DFT results

r2SCAN run on Li2Te2O5 (#56) finished: conduction-band effective mass along b = 1.7 m_0, electron mass parallel to the c-axis = 2.0 m_0, electron effective mass along the a axis = 12 m_0
r²SCAN+U run on CsTiF4(100) surface (#129), CsF termination above F, from the bulk band edges finished: conduction band minimum below the vacuum level = 0.66 eV